DFT results

tetragonal LaZnSn<sub>2</sub> [P4/nmm, #129]; r²SCAN; single-crystal elastic constant C11 109 GPa; single-crystal elastic constant C12 37.6 GPa; single-crystal elastic constant C13 44.4 GPa; single-crystal elastic constant C33 68.5 GPa; single-crystal elastic constant C44 33.6 GPa; single-crystal elastic constant C66 48.4 GPa
GaTe [C2/m]; r²SCAN+SOC; valence-band spin-splitting energy 0.00 meV; α (VB spin splitting) 0.00 eV Å; CB spin splitting 0.00 meV; spin-splitting coefficient α for conduction electrons 0.00 eV Å
wurtzite indium monoantimonide, missing In atom; r²SCAN+rVV10 with HSE06 band edges (remark: further charges may be stable); ε(2-/+) − E<sub>v</sub> 0.18 eV; E<sub>c</sub> − ε(2-/+) 0.19 eV
orthorhombic La<sub>2</sub>NiSi [Amm2, #38]; r²SCAN; electric field gradient (EFG) V<sub>zz</sub> at nickel nuclei 5.48 ×10²¹ V/m²; asymmetry parameter η of the Ni EFG tensor 0.86; modulus of the nickel nuclear quadrupole coupling e²Qq/h 21.4 MHz; highest pure quadrupole resonance frequency of nickel 12.0 MHz; electric field gradient (EFG) V<sub>zz</sub> at silicon nuclei -0.86 ×10²¹ V/m²; asymmetry parameter η of the Si EFG tensor 0.17
Au4ZnSn [P2/m]; r²SCAN; real part of the dielectric function at 633 nm -19; optical dielectric constant (imaginary part, 633 nm) 15
Pd4CuSn [C2/m], neutral Pd vacancy (next to 2 Cu, 7 Pd and 3 Sn), 36-atom cell; r²SCAN; average displacement of first-nearest-neighbor atoms away from the defect site -0.050 Å; largest displacement of a host atom 0.119 Å
tetragonal Ag<sub>4</sub>SiO<sub>4</sub> (silver orthosilicate) [P4<sub>2</sub>/n, #86]; HSE06+SOC; undoped electrical conductivity over relaxation time at 900 K 7.1e-05 ×10¹⁸ per Ω m s
cubic Pb(100)/hexagonal Mg<sub>3</sub>BN<sub>3</sub>(10-12); r²SCAN+rVV10; minimum interfacial distance 2.37 Å
tetragonal MgCdPt<sub>2</sub>In<sub>2</sub> [P-4m2, #115]; vdW-DF-cx; mean atomic volume 21.6 Å3/atom
rhombohedral PbGeTe<sub>2</sub> [R-3m, #166]; r²SCAN+rVV10; computed smallest direct gap 0.76 eV; computed electronic band gap E<sub>g</sub> with SOC included 0.11 eV
C30H30CoN4O10 [P-1]; HSE; computed smallest direct gap 2.73 eV
trigonal HfPt<sub>3</sub>S<sub>6</sub>Se<sub>2</sub> [P3m1, #156]; r²SCAN+D3(BJ); m<sub>e</sub>* 0.63 m_0
SrAgAs [P-62m]; HSE; computed VBM–CBM gap 0.00 eV
tetragonal BaCa<sub>2</sub>SbAs [P4mm, #99]; r²SCAN+rVV10; occupation n_5p per Ba atom 6.0; VBM-referenced center of mass of the occupied Ba 5p partial DOS -13.26 eV; occupation n_5s per Sb atom 1.8; VBM-referenced center of mass of the occupied Sb 5s partial DOS -7.51 eV; occupation n_5p per Sb atom 4.9; VBM-referenced center of mass of the occupied Sb 5p partial DOS -0.59 eV
alpha-TiAu, at 600 K; r²SCAN (remark: metallic, and in good metals electrons carry most of the heat; by r2SCAN, their part is 46 W/(m K) at 300 K; the lattice part leaves out scattering by electrons, so may be too high); lattice heat conductivity 4.9 W/m·K; phonon thermal conductivity of the isotopically pure crystal 4.9 W/m·K; κ<sub>lat</sub> (grain size 100 nm) 3.4 W/m·K; phononic thermal diffusivity 2.0 mm²/s; constant-volume volumetric heat capacity ρc_v 2.42 MJ/(m³ K); anharmonic phonon linewidth as a percentage of phonon frequency (weighted by heat capacity) 1.8
tetragonal InGaAsSb [P4mm, #99], -0.75% biaxial strain in the (001) plane; HSE; computed VBM–CBM gap 0.00 eV
monoclinic InGeTe<sub>3</sub>(010) slab [P2<sub>1</sub>/m, #11], 10.6 Å film; HSE; electronic density of states near the Fermi level (within about 0.2 eV) 0.241 states/eV per atom
rhombohedral KBrO<sub>3</sub> (potassium bromate) [R3m, #160]; r²SCAN; electric field gradient (EFG) V<sub>zz</sub> at potassium nuclei 0.61 ×10²¹ V/m²; asymmetry parameter η of the K EFG tensor 0.00; modulus of the potassium nuclear quadrupole coupling e²Qq/h 0.885 MHz; highest pure quadrupole resonance frequency of potassium 0.442 MHz; electric field gradient (EFG) V<sub>zz</sub> at bromine nuclei -46.6 ×10²¹ V/m²; asymmetry parameter η of the Br EFG tensor 0.00
monoclinic Ca<sub>3</sub>Y<sub>2</sub>UN<sub>6</sub> [C2/m, #12]; r²SCAN; avg. Bader vol. (Ca) 12.4 Å³; avg. Bader vol. (Y) 13.0 Å³; avg. Bader vol. (U) 15.2 Å³; avg. Bader vol. (N) 16.5 Å³
monoclinic Cs<sub>2</sub>Rb<sub>3</sub>InBr<sub>6</sub> [C2/m, #12]; r²SCAN+rVV10; b-axis hole effective mass 5.2 m_0; hole eff. mass (16° from [10−1]) 8.4 m_0; hole eff. mass (26° from [101]) 14 m_0
trigonal CaCd<sub>2</sub>As<sub>2</sub>(10-11)/trigonal CaSb<sub>2</sub>O<sub>6</sub>(10-11) stack; r²SCAN+rVV10 with HSE06 band edges; valence band lineup (CaCd<sub>2</sub>As<sub>2</sub> measured from CaSb<sub>2</sub>O<sub>6</sub>) 4.14 eV; conduction band lineup (CaCd<sub>2</sub>As<sub>2</sub> measured from CaSb<sub>2</sub>O<sub>6</sub>) 0.25 eV
Sn5O6 [P21/c]; r²SCAN+rVV10; r2SCAN phonon thermal conductivity in the a direction at 300 K from Boltzmann transport theory 1.52 W/m·K; κ<sub>lat</sub>,b (300 K, BTE, r2SCAN) 4.82 W/m·K; lattice contribution to the c-axis thermal conductivity at 300 K from Boltzmann transport theory at the r2SCAN level 6.40 W/m·K; phonon mean-free-path at a normalised accumulated thermal conductivity of 0.5 at 300 K (Peierls–Boltzmann equation, r²SCAN) 42.4 nm; mean κ<sub>lat</sub> at 300 K with no phonon–isotope scattering (r2SCAN phonon BTE) 4.31 W/m·K; four-phonon (4ph) share of scattering among the phonons responsible for heat transport at 300 K from the Peierls–Boltzmann equation in r2SCAN 8.5 %
Sc2Nb2C3 [C2/m]; r²SCAN; B<sub>0</sub> 165 GPa
Ta5W8Cu [P4/mmm]; r²SCAN; magnetic moment per atom 0.00 μB per atom
vacancy-ordered double perovskite caesium hafnium chloride; r²SCAN+rVV10; energy above the ground-state hull 0.0 meV/atom; atomization energy per atom 4.20 eV/atom; volumetric mass density 4.01 g/cc; formation enthalpy with spin-orbit coupling -2.413 eV/atom [lab value: density 3.9 g/cm³ (single crystal)]
monoclinic Pu<sub>2</sub>MnSi<sub>2</sub> [C2/m, #12]; r²SCAN; ω<sub>p</sub> 1.76 eV; √⟨v_F²⟩ 1.79 ×10⁵ m/s; figure of merit ρ<sub>0λ</sub> 38.5 ×10⁻¹⁶ Ω m²; minimum unscreened plasma frequency 1.32 eV; largest intraband plasma frequency 2.03 eV; ρλ along the most favorable axis 27.9 ×10⁻¹⁶ Ω m²
rhombohedral Ba<sub>3</sub>Mo<sub>2</sub>O<sub>9</sub> [R-3c, #167], neutral missing Ba atom, Ba-rich; r²SCAN; change in net magnetic moment 0.0 μ_B
orthorhombic NaLaHf<sub>2</sub>O<sub>6</sub> [Imm2, #44], neutral La-on-Hf antisite defect, 30-atom cell, from the pure elements; r²SCAN+D3(BJ) (remark: doubtful: it includes the strain energy of another functional's geometry); formation energy E<sub>f</sub> 4.95 eV
Cr2FeZnN [P4/mmm]; r²SCAN; mean atomic volume 11.8 Å3/atom
glassy germanium-antimony-selenium (12 at.% Ge, 34 at.% Sb and 54 at.% Se); r²SCAN+rVV10 (remark: a learned potential made the glass; this method failed its lab check; its conductivities tend to be low); thermal conductivity at 300 K from Allen-Feldman theory 0.156 W/m·K; thermal diffusivity κ/(ρc) at 300 K 0.118 mm²/s
hexagonal TiWRuC [P-6m2, #187]; SevenNet-l3i5 (machine-learned potential); mean atomic volume 12.7 Å3/atom
hexagonal KNbS<sub>2</sub> [P6<sub>3</sub>/mmc, #194], substitutional N impurity at the S site; r²SCAN with HSE06 band edges; number of unpaired electrons per defect of charge 0 1; number of unpaired electrons per defect of charge -1 0.00